Calculated properties

DFT (r2SCAN) gives monoclinic Zr2Ti2Co2In5 (P2/m, #10) a magnetic moment of 0.00 Bohr magnetons per atom.

r²SCAN+U+rVV10 predicts that Cr3SCl7 (P3m1) has a magnetic moment of 0.82 Bohr magnetons per atom.

MS-B86bl predicts that rhombohedral RbDyO2 (R-3m, #166) has a magnetic moment of 1.25 Bohr magnetons per atom.

DFT (r2SCAN) gives orthorhombic Y2BiPuO8 (Cmmm, #65) a magnetic moment of 0.00 Bohr magnetons per atom.

r²SCAN+U predicts that monoclinic Li2MnNpCl8 (P2/m, #10) has a magnetic moment of 0.00 Bohr magnetons per atom.

DFT (r2SCAN) predicts that tetragonal Cu2CoGeSe4 (I-42m, #121) (with the lattice vectors of Cu2CoSnSe4) has a magnetic moment of 0.00 Bohr magnetons per atom.

DFT (r2SCAN) predicts that tetragonal Hf2TiAl (P4/mmm, #123) has a magnetic moment of 0.00 Bohr magnetons per atom.

hybrid DFT (HSE06) gives tetragonal Ca2PbSnTe4 (P4/mmm, #123) a magnetic moment of 0.00 Bohr magnetons per atom.

DFT-PBEsol gives rhombohedral LiFeF6 (R-3, #148) a magnetic moment of 0.38 Bohr magnetons per atom.

DFT (r2SCAN) predicts that monoclinic LiHoW2O8 (C2/c, #15) (remark: 4f moments left out) has a magnetic moment of 0.00 Bohr magnetons per atom.

r²SCAN+rVV10 gives tetragonal Cr3Cu2 (I4/mmm, #139) (at a pressure of 4 GPa) (remark: doubtful) a magnetic moment of 0.66 Bohr magnetons per atom.

DFT (r2SCAN) predicts that orthorhombic ZnThO3 (Pnma, #62) has a magnetic moment of 0.00 Bohr magnetons per atom.

r²SCAN+U+rVV10 gives monoclinic Ca2(O2)3 (C2/m, #12) a magnetic moment of 0.00 Bohr magnetons per atom.

r²SCAN+rVV10 gives monoclinic CoVS3 (P21/m, #11) a magnetic moment of 0.00 Bohr magnetons per atom.

DFT (r2SCAN) gives rhombohedral BaGeO2 (R-3m, #166) a magnetic moment of 0.00 Bohr magnetons per atom.

DFT (r2SCAN) predicts that orthorhombic ScIn2 (Cmmm, #65) has a magnetic moment of 0.00 Bohr magnetons per atom.

r²SCAN+rVV10 gives orthorhombic AlSiNSeF2 (Cmcm, #63) a magnetic moment of 0.00 Bohr magnetons per atom.

LDA (VWN) gives tetragonal Ta2Mn3Al (P4/mmm, #123) (biaxially strained by -3.6% in the (110) plane) a magnetic moment of 0.23 Bohr magnetons per atom.

DFT (r2SCAN) gives CaYSi2 (Amm2) a magnetic moment of 0.00 Bohr magnetons per atom.

DFT (r2SCAN) gives hexagonal YMn4B (P6/mmm, #191) a magnetic moment of 0.81 Bohr magnetons per atom.

r²SCAN+rVV10 predicts that PtSnSi (P4/nmm) has a magnetic moment of 0.00 Bohr magnetons per atom.

DFT (r2SCAN) gives monoclinic Cr2Se3 (C2/m, #12) a magnetic moment of 1.20 Bohr magnetons per atom.

DFT (r2SCAN) predicts that monoclinic Ba6Si2O (P21/c, #14) has a magnetic moment of 0.00 Bohr magnetons per atom.

DFT (r2SCAN) predicts that hexagonal Nb2CoNi3 (P63/mmc, #194) has a magnetic moment of 0.50 Bohr magnetons per atom.

r²SCAN+rVV10 gives orthorhombic BaGdCuTe2Se (Cmcm, #63) a magnetic moment of 0.00 Bohr magnetons per atom.

DFT-PBEsol predicts that Li2RuO3 (Immm) has a magnetic moment of 0.10 Bohr magnetons per atom.

HSE06+D3 predicts that Hg3ZnTe4 (P-43m) has a magnetic moment of 0.00 Bohr magnetons per atom.

DFT (r2SCAN) predicts that Sr2AlRuO6 (Fm-3m) has a magnetic moment of 0.00 Bohr magnetons per atom.

r²SCAN+U predicts that CrVMo2O6 (R3) has a magnetic moment of 0.00 Bohr magnetons per atom.

WC gives tetragonal BeFe2Si (P4/mmm, #123) a magnetic moment of 0.26 Bohr magnetons per atom.

DFT (r2SCAN) predicts that tetragonal BeInAlSiP4 (I-4, #82) has a magnetic moment of 0.00 Bohr magnetons per atom.

r²SCAN+rVV10 gives monoclinic NaPu5Cl12 (C2/m, #12) a magnetic moment of 1.61 Bohr magnetons per atom.